Computed values

When SiAsS (P-1) is calculated with r2SCAN and r2SCAN+rVV10, the static dielectric constant ε_0 is 8.1. When CdIn2Se4 (cadmium indium selenide) (I-42m) is calculated with r2SCAN and r2SCAN+rVV10, the static dielectric constant ε_0 is 10.3. When ZnGeN2 (I-42d) is calculated with DFT (PBEsol), the static dielectric constant ε_0 is 10.6. When Ba2CdTeO6 (R-3) (ε_biax = +3.6% in the (0001) plane) is calculated with r2SCAN+D3(BJ)-ATM, the static dielectric constant ε_0 is 18.4. When zinc blende indium monophosphide (F-43m) is calculated with revPBE, the static dielectric constant ε_0 is 15.2. Experiment gives it a static permittivity of 12.5 (300 K, semi-insulating, microwave transmission interference). We ran DFT (PBEsol) on LaLu3Se4F4 (Imm2) and found that its static dielectric constant ε_0 is 14.0. We ran r2SCAN meta-GGA on cubic dimagnesium stannide and found that its static dielectric constant ε_0 is 22.1. In the lab, Mg2Sn (Fm-3m) shows a static permittivity of 23.75. We ran DFT (PBEsol) on tetragonal perovskite strontium hafnium oxide (ε_biax = +4.5% in the (100) plane) (remark: doubtful: two programs disagree under PBEsol) and found that its static dielectric constant ε_0 is 104.7. In the lab, unstrained SrHfO3 (Pnma) shows a static permittivity of 31 (ceramic, at 1 MHz). When Mg2SiS4 (I-42m) is calculated with DFT (PBEsol), the static dielectric constant ε_0 is 7.1. When Na4PbSi2Se6 (C2) is calculated with r2SCAN+rVV10, the static dielectric constant ε_0 is 12.4. When LuPO4 (lutetium(III) phosphate) (P4/nbm) is calculated with r2SCAN meta-GGA, the static dielectric constant ε_0 is 11.2. We ran DFT (PBEsol) on K2PdH3Cl (Amm2) and found that its static dielectric constant ε_0 is 6.9. When Bi6TiO8(PO4)2 (C2) is calculated with r2SCAN meta-GGA, the static dielectric constant ε_0 is 36.7. When BaTi4O9 (Pmmn) is calculated with HSEsol, the static dielectric constant ε_0 is 42.3. In experiments on it, the static permittivity is 40 (ceramic, at 4 GHz). We ran r2SCAN and HSE06 on Bi2Cu5B4O14 (P-1) and found that its static dielectric constant ε_0 is 9.9. We ran r2SCAN meta-GGA on KTmS2 (R-3m) and found that its static dielectric constant ε_0 is 10.9.